{"formula": "YTaO4 (yttrium tantalum oxide)", "sg": "P21/c", "xc": "r²SCAN", "cell volume V (12 atoms) [Å³]": 157.1}
{"formula": "CaHfN2 (calcium hafnium nitride)", "sg": "R-3m", "xc": "DFT-LDA", "cell volume V (hexagonal axes) [Å³]": 148.9, "number of formula units Z": 3, "volume per atom [Å³]": 12.41}
{"formula": "SrPdSc2O6 (strontium palladium scandium oxide)", "sg": "P21/c", "xc": "r²SCAN", "cell volume V [Å³]": 1057, "number of atoms in the cell": 80}
{"formula": "AgTaWO6 (silver tantalum tungsten oxide)", "sg": "R3", "xc": "r2SCAN+U", "cell volume V (hexagonal axes) [Å³]": 348.0, "number of formula units Z": 3, "volume per atom [Å³]": 12.89}
{"formula": "TaSbO5", "sg": "I4mm", "xc": "optB88-vdW", "cell volume V (Z = 2) [Å³]": 268.2}
{"formula": "NaLi2CuO2 (sodium lithium copper oxide)", "sg": "I4mm", "xc": "SevenNet-l3i5 (machine-learned potential)", "cell volume V [Å³]": 145.5, "number of formula units Z": 2, "volume per atom [Å³]": 12.13}
{"formula": "intermetallic Mg2ZnAl", "sg": "P1", "xc": "r²SCAN", "cell volume V [Å³]": 296.7, "number of formula units Z": 4, "volume per atom [Å³]": 18.54}
{"formula": "CdOsH6 (cadmium osmium hydride)", "sg": "R-3", "xc": "r²SCAN", "cell volume V (hexagonal axes, 24 atoms) [Å³]": 197.4}
{"formula": "intermetallic MgPt4Pd4", "sg": "I4/mmm", "xc": "r²SCAN", "cell volume V (Z = 2) [Å³]": 272.0}
{"formula": "SrBiSe2F", "sg": "P4/nmm", "xc": "optB86b-vdW", "cell volume V [Å³]": 251.8, "number of atoms in the cell": 10, "volume per atom [Å³]": 25.18}
{"formula": "Pt2Ga", "sg": "Fm-3m", "xc": "GGA-PBE", "cell volume V (Z = 4) [Å³]": 202.7}
{"formula": "Ta2IrAl", "sg": "Pmmm", "xc": "GGA-PBEsol", "cell volume V (4 atoms) [Å³]": 63.43, "volume per atom [Å³]": 15.86}
{"formula": "Sn3ZnO4 (tin zinc oxide)", "sg": "Amm2", "xc": "MACE-MPA-0+D3(BJ) (machine-learned potential)", "cell volume V [Å³]": 287.7, "number of formula units Z": 2}
{"formula": "Cu2SiSe3", "sg": "P-1", "xc": "r²SCAN", "cell volume V [Å³]": 268.4, "number of atoms in the cell": 12}
{"formula": "Zr3NbGa2N2 (zirconium niobium gallium nitride)", "sg": "P3m1", "xc": "BEEF-vdW", "cell volume V [Å³]": 126.7, "number of atoms in the cell": 8}
{"formula": "tetragonal YC2", "xc": "PBEsol+SOC", "cell volume V (Z = 2) [Å³]": 80.77, "volume per atom [Å³]": 13.46}
{"formula": "CuCdAlTe3 (copper cadmium aluminum telluride)", "sg": "Cm", "xc": "r²SCAN", "cell volume V [Å³]": 357.7, "number of atoms in the cell": 12}
{"formula": "ScCuSe2 (scandium copper selenide)", "sg": "P-3m1", "xc": "vdW-DF3-opt2", "cell volume V (Z = 1) [Å³]": 75.82}
{"formula": "SrPbSO6", "sg": "P312", "xc": "PET-OMat-S (machine-learned potential)", "cell volume V [Å³]": 125.4, "number of atoms in the cell": 9, "volume per atom [Å³]": 13.93}
{"formula": "Al8SiSb6Te", "sg": "F-43m", "xc": "r²SCAN", "cell volume V (Z = 4) [Å³]": 1836}
{"formula": "ordered BaS0.25Se0.75", "sg": "Pmmm", "xc": "r2SCAN+D3(BJ)-ATM", "cell volume V (8 atoms) [Å³]": 282.7}
{"formula": "V2C", "sg": "P-31m", "xc": "r²SCAN", "cell volume V [Å³]": 97.22, "number of atoms in the cell": 9}
{"formula": "Te3MoO12", "sg": "P4/m", "xc": "GGA-PBE", "cell volume V [Å³]": 213.8, "number of formula units Z": 1}
{"formula": "PtPdGeSi", "sg": "Pmn21", "xc": "GGA-PBE", "cell volume V (8 atoms) [Å³]": 127.4}
{"formula": "intermetallic Ag4Au5Cu", "sg": "P2/m", "xc": "r²SCAN", "cell volume V (Z = 1) [Å³]": 168.5, "volume per atom [Å³]": 16.85}
{"formula": "intermetallic CaCd3Zn", "sg": "I4mm", "xc": "GGA-PBEsol", "cell volume V (10 atoms) [Å³]": 226.8, "volume per atom [Å³]": 22.68}
{"formula": "La4Au3Sb8 (lanthanum gold antimonide)", "sg": "P-4m2", "xc": "r2SCAN+rVV10", "cell volume V [Å³]": 410.2, "number of formula units Z": 1}
{"formula": "intermetallic NbNi5", "sg": "Cmmm", "xc": "r²SCAN", "cell volume V (Z = 2) [Å³]": 138.1}
{"formula": "Cd4HgSTe4", "sg": "Imm2", "xc": "GGA-PBEsol", "cell volume V [Å³]": 644.9, "number of formula units Z": 2}
{"formula": "intermetallic TiMo2Al", "sg": "F-43m", "xc": "EAM (force field)", "cell volume V (Z = 4) [Å³]": 271.4}
{"formula": "diamond cubic Sn", "xc": "GGA-PBEsol", "cell volume V [Å³]": 279.7, "number of atoms in the cell": 8, "volume per atom [Å³]": 34.96}
{"formula": "ordered Sc0.5In0.5N", "sg": "P4/mmm", "xc": "r²SCAN", "cell volume V [Å³]": 48.48, "number of atoms in the cell": 4, "volume per atom [Å³]": 12.12}